Calculated properties

4H-Ge by PET-MAD-S 1.6 (machine-learned potential) => unit-cell volume (8 atoms) 184.2 Å³, volume per atom 23.02 Å³
CoAg2Cu (P2/m, No. 10) by PBEsol => volume of the conventional unit cell (4 atoms) 55.80 Å³, volume per atom 13.95 Å³
HgPb2Sn2Te5 (R3m) by r²SCAN => cell volume (hexagonal axes, Z = 3) 977.2 Å³
ZnInGaTe3S (P1) by PBEsol => unit cell volume (Z = 1) 201.8 Å³, volume per atom 28.83 Å³
Cd4ZnTe5 (R3m, No. 160) by HSE06 => unit-cell volume (hexagonal axes) 1022 Å³, number of atoms in the cell 30
Rb2ZrSb2 (Ibam, No. 72) by r²SCAN => volume of the unit cell (20 atoms) 880.0 Å³
Y2Cu2O5 (I4_1/amd, No. 141) by r²SCAN => unit-cell volume 483.1 Å³, number of formula units Z 4, volume per atom 13.42 Å³
Mg2SnTe3 (P-3m1, No. 164) by MACE-MPA-0 (machine-learned potential) => cell volume V 173.4 Å³, number of formula units Z 1
Ni4Ga3Ge (R3) by r²SCAN => cell volume (hexagonal axes, Z = 3) 294.7 Å³
MgZn5Y4Mn2 (I4mm, No. 107) by HSE06 => cell volume V 510.4 Å³, number of formula units Z 2
Zn3SeTe2 (P-3m1, No. 164) by PBE => unit cell volume (Z = 1) 134.9 Å³
Zn3Se2Te (Cc) by r²SCAN => unit cell volume 589.7 Å³, number of formula units Z 4, volume per atom 24.57 Å³
Pt4Ni6LiAu (I4/mmm, No. 139) by HSE12s (remark: doubtful) => conventional cell volume (Z = 2) 335.4 Å³, volume per atom 13.98 Å³
In2Sc3N5 (Immm, No. 71) by PBEsol => unit cell volume (20 atoms) 235.2 Å³
Al4CO4 (Cmc2_1, No. 36) by r²SCAN => unit-cell volume 445.7 Å³, number of formula units Z 4
SnP2S7 (C2, No. 5) by r²SCAN+rVV10 => cell volume (20 atoms) 526.8 Å³
TaTe2 (Pa-3, No. 205) by PBEsol => unit cell volume 311.1 Å³, number of atoms in the cell 12
Pb9Te2Se (C2/m) by BEEF-vdW => unit cell volume (Z = 2) 834.9 Å³, volume per atom 34.79 Å³
In4Se3S (P3m1, No. 156) by PET-OMAD-S+D3(BJ) (machine-learned potential) => unit cell volume 214.1 Å³, number of formula units Z 1, volume per atom 26.76 Å³
FeI3Cl4 (Imm2, No. 44) by r²SCAN+U+rVV10 => conventional cell volume 581.0 Å³, number of atoms in the cell 16, volume per atom 36.31 Å³
HfMnAs2 (P6_3mc, No. 186) by r²SCAN => unit cell volume 155.8 Å³, number of atoms in the cell 8
Nb3Hg2 (I4/mmm, No. 139) by r²SCAN+SOC => cell volume V (Z = 2) 190.1 Å³, volume per atom 19.01 Å³
ScAg2Sn (P3m1, No. 156) by r²SCAN => volume of the unit cell 1476 Å³, number of atoms in the cell 72, volume per atom 20.50 Å³
Hg4STe3 (R3m, No. 160) by HSE06 => cell volume V (hexagonal axes) 790.4 Å³, number of atoms in the cell 24, volume per atom 32.93 Å³